Calculated properties

With HSE06, we obtain for Si2Te2I (P-1) a calculated 1L band gap of 2.09 eV.